Computed values

AsBe₂P₃Sn₂ [C2] was studied in an estimate of the branch point (r2SCAN), where its branch-point energy EBP above the valence-band edge equals 0.12 eV.